- α-CsCl [Pm-3m]: PBEsol cell volume 67.20 Å³, number of formula units Z 1